[r²SCAN] Mg2ZnMoO6 (R3) (remark: signs depend on the cell's orientation): ions' part of the Pockels coefficient (r33) = -21.0 pm/V, ions' part of the Pockels coefficient (r13) = -4.18 pm/V, ions' part of the Pockels coefficient (r51) = -3.40 pm/V, ions' part of the Pockels coefficient (r11) = 0.78 pm/V, ions' part of the Pockels coefficient (r22) = -0.38 pm/V, ions' part of the Pockels coefficient (r41) = -0.06 pm/V
[r²SCAN] enargite-type Cu3PS4 (remark: signs depend on the cell's orientation): ions' part of the Pockels coefficient (r33) = 0.67 pm/V, ions' part of the Pockels coefficient (r23) = -0.71 pm/V, ions' part of the Pockels coefficient (r42) = -0.22 pm/V, ions' part of the Pockels coefficient (r51) = -0.41 pm/V, ions' part of the Pockels coefficient (r13) = -0.40 pm/V
[r²SCAN] metanatrolite (Na2Al2Si3O10) (C2) (remark: signs depend on the cell's orientation): ions' part of the Pockels coefficient (r12) = -0.42 pm/V, ions' part of the Pockels coefficient (r52) = 0.20 pm/V, ions' part of the Pockels coefficient (r61) = -0.14 pm/V, ions' part of the Pockels coefficient (r41) = 0.06 pm/V, ions' part of the Pockels coefficient (r43) = 0.05 pm/V, ions' part of the Pockels coefficient (r63) = 0.01 pm/V
[r²SCAN] AlSbO4 (I41md) (remark: signs depend on the cell's orientation): ions' part of the Pockels coefficient (r13) = 0.30 pm/V, ions' part of the Pockels coefficient (r51) = -0.17 pm/V, ions' part of the Pockels coefficient (r33) = 0.29 pm/V
[r²SCAN] CuAlSiSe4 (I-4) (remark: signs depend on the cell's orientation): ions' part of the Pockels coefficient (r41) = 0.83 pm/V, ions' part of the Pockels coefficient (r63) = 0.30 pm/V, ions' part of the Pockels coefficient (r51) = 0.02 pm/V, ions' part of the Pockels coefficient (r13) = 0.12 pm/V